Simulation summary

Calculations on the Ni_{Y} defect in Y₇LaO₁₂ (space group C2/c, monoclinic) (frac. coords [0.22, 0.25, 0.72], Wyckoff symbol 8f) with r2SCAN with HSE06 band edges (remark: further charges may be stable) yield a number of unpaired spins in charge state -3 of 0.00.

Calculations on interstitial Cu in UO3 (space group Pm-3m) with r2SCAN with HSE06 band edges (remark: further charges may be stable; The perfect crystal gains by a distortion that a defect or a carrier set off in another calculation, so it is probably unstable at 0 K, and these numbers are for the undistorted form) yield a number of unpaired spins in charge state +3 of 0.00, a number of unpaired spins in charge state +2 of 1, a number of unpaired spins in charge state +1 of 0.00 and a number of unpaired spins in charge state 0 of 1.

With r2SCAN with HSE06 band edges, we obtain for the Al_{Sn} defect in SrSnP₂O₈ (space group C2/c, monoclinic) (remark: further charges may be stable) a number of unpaired spins in charge state 0 of 1 and a number of unpaired spins in charge state -1 of 0.00.

Calculations on Si vacancy in 6H-SiC (space group P63mc) (site 2b at 1/3 2/3 0.17) with r2SCAN with HSE06 band edges yield a number of unpaired spins in charge state +2 of 0.00, a number of unpaired spins in charge state +1 of 1, a number of unpaired spins in charge state -1 of 3 and a number of unpaired spins in charge state -2 of 2.

Calculations on the F_{S} defect in RhSbS₃ (space group Pnma, orthorhombic) (4c (0.17, 0.25, 0.49)) with r2SCAN with HSE06 band edges yield a number of unpaired spins in charge state +1 of 0.00, a number of unpaired spins in charge state -1 of 0.00 and a number of unpaired spins in charge state -2 of 1.

With r2SCAN+rVV10 with HSE06 band edges, we obtain for the Ru_{Cd} defect in zinc blende CdTe a number of unpaired spins in charge state +2 of 0.00, a number of unpaired spins in charge state +1 of 1, a number of unpaired spins in charge state 0 of 2 and a number of unpaired spins in charge state -1 of 3.

With r2SCAN with HSE06 band edges, we obtain for the Mg_{Al} defect in Al₂Cu₂SeS₃ (space group C2, monoclinic) a number of unpaired spins in charge state 0 of 1 and a number of unpaired spins in charge state -1 of 0.00.

Calculations on N on O's site in BiScO3 (space group C2/c) (site 8f at 0.16 0.46 0.37) with r2SCAN with HSE06 band edges yield a number of unpaired spins in charge state +3 of 0.00, a number of unpaired spins in charge state +1 of 0.00, a number of unpaired spins in charge state 0 of 1 and a number of unpaired spins in charge state -1 of 0.00.

Calculations on O on F's site in CaSnF6 (space group R-3) with r2SCAN with HSE06 band edges yield a number of unpaired spins in charge state +2 of 1, a number of unpaired spins in charge state +1 of 2, a number of unpaired spins in charge state 0 of 1 and a number of unpaired spins in charge state -1 of 0.00.

Calculations on the W_{Zr} defect in ZrHfO₄ (space group Cmmm, orthorhombic) with r2SCAN with HSE06 band edges (remark: further charges may be stable) yield a number of unpaired spins in charge state +2 of 0.00, a number of unpaired spins in charge state +1 of 1, a number of unpaired spins in charge state 0 of 2 and a number of unpaired spins in charge state -1 of 3.

Calculations on the V_{Ag} defect in AgSrAsO₄ (space group Cmcm, orthorhombic) with r2SCAN with HSE06 band edges (remark: further charges may be stable) yield a number of unpaired spins in charge state 0 of 1 and a number of unpaired spins in charge state -1 of 0.00.

With r2SCAN+rVV10 with HSE06 band edges, we obtain for the Sr_{Au} defect in Au₂Se₃O₁₀ (space group Cmc2₁, orthorhombic) (remark: further charges may be stable) a number of unpaired spins in charge state 0 of 1 and a number of unpaired spins in charge state -1 of 0.00.

Calculations on the Se_{Mo} defect in MoSeS (space group P-6m2, hexagonal) (site 1a: 0 0 0) with r2SCAN+rVV10 with HSE06 band edges (remark: further charges may be stable) yield a number of unpaired spins in charge state 0 of 0.00 and a number of unpaired spins in charge state -1 of 1.

With r2SCAN with HSE06 band edges, we obtain for the V_{F} defect in Y₂K₅Si₄O₁₃F (space group P2₁/m, monoclinic) (remark: further charges may be stable) a number of unpaired spins in charge state +1 of 0.00, a number of unpaired spins in charge state 0 of 1 and a number of unpaired spins in charge state -1 of 0.00.

With r2SCAN+rVV10 with HSE06 band edges, we obtain for In vacancy in monoclinic InSe (space group C2/m) (remark: further charges may be stable) a number of unpaired spins in charge state +3 of 0.00, a number of unpaired spins in charge state +1 of 0.00, a number of unpaired spins in charge state 0 of 1, a number of unpaired spins in charge state -1 of 0.00, a number of unpaired spins in charge state -2 of 1 and a number of unpaired spins in charge state -3 of 0.00.

Calculations on vanadium on the Ti site in monoclinic Ti₃Bi₄O₁₂ (site 2a: 0.58 0.25 0.36) with r2SCAN with HSE06 band edges yield a number of unpaired spins in charge state +1 of 0.00, a number of unpaired spins in charge state 0 of 1, a number of unpaired spins in charge state -1 of 2 and a number of unpaired spins in charge state -2 of 3.